compound & symmetry & functional & result \\
\hline
YZnSi & I41md & r2SCAN & formation energy relative to the convex hull 14 meV/atom; cohesive energy 4.13 eV per atom; N(EF) 0.38 per eV per atom; unrenormalized Sommerfeld coefficient γ0 2.70 mJ/(mol K²); theoretical density 5.15 g/cm3 \\
La₂AuP₂O & No. 12 & r2SCAN & formation energy relative to the convex hull 0.0 meV/atom; cohesive energy 5.44 eV per atom; N(EF) 0.03 per eV per atom; unrenormalized Sommerfeld coefficient γ0 0.42 mJ/(mol K²); theoretical density 7.22 g/cm3; ΔEf with SOC -1.965 eV per atom \\
TiCoPtZn & No. 216 & r2SCAN & formation energy relative to the convex hull 0.0 meV/atom; cohesive energy 4.78 eV per atom; N(EF) 0.32 per eV per atom; unrenormalized Sommerfeld coefficient γ0 3.00 mJ/(mol K²); theoretical density 11.09 g/cm3; ΔEf with SOC -0.633 eV per atom \\
Ti₅NbZn₄ & No. 123 & r2SCAN & formation energy relative to the convex hull 38 meV/atom; cohesive energy 3.75 eV per atom; N(EF) 0.52 per eV per atom; unrenormalized Sommerfeld coefficient γ0 12.3 mJ/(mol K²); theoretical density 6.20 g/cm3 \\
Sc₃ZrPt₁₂ & No. 123 & r2SCAN & formation energy relative to the convex hull 0.0 meV/atom; cohesive energy 6.50 eV per atom; N(EF) 0.59 per eV per atom; unrenormalized Sommerfeld coefficient γ0 22.2 mJ/(mol K²); theoretical density 16.79 g/cm3; ΔEf with SOC -1.094 eV per atom \\
V₅Mo₂Cr & No. 55 & r2SCAN & formation energy relative to the convex hull 97 meV/atom; cohesive energy 4.75 eV per atom; N(EF) 0.72 per eV per atom; unrenormalized Sommerfeld coefficient γ0 13.60 mJ/(mol K²); theoretical density 7.54 g/cm3 \\
Ca₂PdZn₂ & No. 15 & r2SCAN & formation energy relative to the convex hull 44 meV/atom; cohesive energy 2.70 eV per atom; N(EF) 0.49 per eV per atom; unrenormalized Sommerfeld coefficient γ0 5.80 mJ/(mol K²); theoretical density 4.78 g/cm3 \\
BaAu₄As₂ & No. 12 & r²SCAN+rVV10 & formation energy relative to the convex hull 130 meV/atom; cohesive energy 3.72 eV per atom; N(EF) 0.25 per eV per atom; unrenormalized Sommerfeld coefficient γ0 4.06 mJ/(mol K²); theoretical density 10.65 g/cm3; ΔEf with SOC -0.347 eV per atom \\
TlIrO3 & R-3 & r²SCAN+rVV10 & formation energy relative to the convex hull 127 meV/atom; cohesive energy 4.53 eV per atom; N(EF) 0.26 per eV per atom; unrenormalized Sommerfeld coefficient γ0 3.00 mJ/(mol K²); theoretical density 9.56 g/cm3; ΔEf with SOC -0.840 eV per atom \\
Mg₈Pd₂Au & No. 71 & r2SCAN & formation energy relative to the convex hull 32 meV/atom; cohesive energy 2.72 eV per atom; N(EF) 0.33 per eV per atom; unrenormalized Sommerfeld coefficient γ0 8.5 mJ/(mol K²); theoretical density 4.87 g/cm3; ΔEf with SOC -0.426 eV per atom \\
Y₂NiPt & No. 38 & r2SCAN & formation energy relative to the convex hull 0.0 meV/atom; cohesive energy 5.51 eV per atom; N(EF) 0.73 per eV per atom; unrenormalized Sommerfeld coefficient γ0 6.88 mJ/(mol K²); theoretical density 8.44 g/cm3; ΔEf with SOC -0.851 eV per atom \\
Rh₆Pt & No. 12 & r2SCAN & formation energy relative to the convex hull 0.0 meV/atom; cohesive energy 5.49 eV per atom; N(EF) 1.31 per eV per atom; unrenormalized Sommerfeld coefficient γ0 21.56 mJ/(mol K²); theoretical density 13.83 g/cm3; ΔEf with SOC -0.018 eV per atom \\
Ta₄GeC₂As & No. 187 & r2SCAN & formation energy relative to the convex hull 5 meV/atom; cohesive energy 7.33 eV per atom; N(EF) 0.23 per eV per atom; unrenormalized Sommerfeld coefficient γ0 4.32 mJ/(mol K²); theoretical density 13.12 g/cm3; ΔEf with SOC -0.599 eV per atom \\
LaRhPdSnSb & P4/nmm & r2SCAN & formation energy relative to the convex hull 7 meV/atom; cohesive energy 4.81 eV per atom; N(EF) 0.45 per eV per atom; unrenormalized Sommerfeld coefficient γ0 5.25 mJ/(mol K²); theoretical density 8.79 g/cm3; ΔEf with SOC -0.945 eV per atom \\
Y₂Rh₅GeB₂ & No. 127 & r2SCAN & formation energy relative to the convex hull 17 meV/atom; cohesive energy 6.01 eV per atom; N(EF) 0.19 per eV per atom; unrenormalized Sommerfeld coefficient γ0 4.5 mJ/(mol K²); theoretical density 9.24 g/cm3 \\
Y6AgAl5 & Cmmm & r2SCAN & formation energy relative to the convex hull 32 meV/atom; cohesive energy 4.22 eV per atom; N(EF) 0.45 per eV per atom; unrenormalized Sommerfeld coefficient γ0 12.8 mJ/(mol K²); theoretical density 4.54 g/cm3 \\